Simulation summary

Formula & Symmetry & Theory & Remark & Result \\
\hline
tetragonal Na3PS4 & P-421c & DFT-HSE06 & - & unit-cell volume (16 atoms) 346.2 Å³; volume per atom 21.64 Å³ \\
Ti$_2$Ru$_5$Ir intermetallic & Amm2 & r²SCAN+D3(BJ)-ATM & - & unit-cell volume 223.6 Å³; number of atoms in the cell 16 \\
Ti$_2$Ge$_2$N & R-3m & DFT-r2SCAN & - & unit cell volume (hexagonal axes, 15 atoms) 209.4 Å³; volume per atom 13.96 Å³ \\
La$_2$Mg$_5$Zn$_{12}$ intermetallic & R-3m & DFT-r2SCAN & - & cell volume V (hexagonal axes) 1035 Å³; number of atoms in the cell 57 \\
Mg$_2$Ga intermetallic & P6$_3$/mmc & DFT-PBEsol & - & cell volume V (6 atoms) 121.1 Å³ \\
YCoC (yttrium cobalt carbide) & P4$_2$/mmc & DFT-HSE06 & doubtful & unit cell volume (6 atoms) 94.16 Å³ \\
Pb$_6$S$_3$Se$_2$Te & P2/m & PET-OMat-S (machine-learned potential) & - & unit cell volume 354.3 Å³; number of atoms in the cell 12; volume per atom 29.53 Å³ \\
K3BO3 & P63/m & DFT-PBE & - & unit cell volume (Z = 2) 339.8 Å³ \\
VW intermetallic & Cmmm & DFT-r2SCAN & - & volume of the unit cell (Z = 2) 58.36 Å³ \\
Co$_2$CrSe$_4$ (cobalt chromium selenide) & P-42m & rVV10 & - & volume of the conventional unit cell (7 atoms) 152.2 Å³ \\
Ti4GaC2Se & P-6m2 & DFT-PBEsol & - & unit-cell volume (Z = 1) 105.7 Å³; volume per atom 13.21 Å³ \\
Ca$_2$Pt$_7$HgP$_3$ (calcium platinum mercury phosphide) & I-4m2 & DFT-r2SCAN & - & cell volume 446.9 Å³; number of atoms in the cell 26 \\
LiBiHf$_2$O$_6$ (lithium bismuth hafnium oxide) & Fm-3m & r²SCAN+rVV10 & - & conventional cell volume (40 atoms) 534.1 Å³; volume per atom 13.35 Å³ \\
CsKS (cesium potassium sulfide) & F-43m & DFT-HSE06 & - & unit-cell volume (12 atoms) 483.7 Å³; volume per atom 40.30 Å³ \\
SnBaN$_2$C$_2$S$_2$Cl$_2$ & Pm & SevenNet-l3i5 (machine-learned potential) & - & volume of the conventional unit cell 236.9 Å³; number of atoms in the cell 10 \\
Tl$_2$TiO$_3$ (thallium titanium oxide) & Cmc2$_1$ & HSEsol & - & cell volume (24 atoms) 403.9 Å³ \\
cubic barium difluoride & Fm-3m & rev-vdW-DF2 & - & volume of the unit cell (Z = 4) 241.2 Å³ \\
Al$_3$InP$_4$ (aluminum indium phosphide) & P-43m & WC & - & unit-cell volume 172.5 Å³; number of atoms in the cell 8 \\
MoZn7 & Fm-3m & DFT-r2SCAN & - & unit cell volume (Z = 4) 458.2 Å³; volume per atom 14.32 Å³ \\
KNb3O8 & Cmcm & r²SCAN0 & - & volume of the conventional unit cell 714.7 Å³; number of formula units Z 4 \\
LaB$_7$C & P-6m2 & DFT-PBEsol & - & cell volume 129.4 Å³; number of atoms in the cell 9 \\
ScSrB$_4$C$_4$ & P4/m & DFT-PBEsol & - & cell volume V 102.2 Å³; number of atoms in the cell 10 \\
Ca$_2$Ni$_3$Sn$_2$ intermetallic & Pmma & DFT-r2SCAN & - & volume of the conventional unit cell 287.0 Å³; number of formula units Z 2; volume per atom 20.50 Å³ \\
TaNb$_4$N$_5$ (tantalum niobium nitride) & Amm2 & DFT-r2SCAN & - & volume of the conventional unit cell 217.1 Å³; number of atoms in the cell 20 \\
Pb$_2$Bi$_2$S$_5$ (lead bismuth sulfide) & P-3m1 & r²SCAN+rVV10 & - & unit cell volume 235.6 Å³; number of formula units Z 1 \\
EuFe$_2$Si$_2$ (europium iron silicide) & I4/mmm & PET-OMat-S (machine-learned potential) & - & cell volume (10 atoms) 158.4 Å³; volume per atom 15.84 Å³ \\
NiCo$_2$Pd intermetallic & P4mm & PET-OMat-S (machine-learned potential) & - & unit cell volume 48.14 Å³; number of formula units Z 1; volume per atom 12.04 Å³ \\
Mg$_2$Al$_3$Si$_5$ (magnesium aluminum silicide) & P4/mmm & DFT-r2SCAN & - & cell volume (10 atoms) 157.4 Å³; volume per atom 15.74 Å³ \\
strontium metatantalate & P4/mmm & r²SCAN+U & - & cell volume 123.2 Å³; number of formula units Z 1 \\
elemental antimony & I-43d & DFT-PBE & - & unit cell volume 337.9 Å³; number of atoms in the cell 12; volume per atom 28.16 Å³ \\
CoRu$_2$Cu intermetallic & P4/mmm & DFT-r2SCAN & - & volume of the conventional unit cell 50.11 Å³; number of atoms in the cell 4; volume per atom 12.53 Å³ \\
Ti$_2$GaGe$_3$ (titanium gallium germanide) & Amm2 & r²SCAN+SOC & - & cell volume V 190.4 Å³; number of atoms in the cell 12 \\